Calculated properties

According to r2SCAN+rVV10, BeCdSn2As4 (I-4, No. 82) has a unit cell volume (Z = 2) of 397.0 Å³.
At the SCAN+rVV10 level, HfPbO4 (I41md, No. 109) shows a unit cell volume of 313.8 Å³ and a number of formula units Z of 4.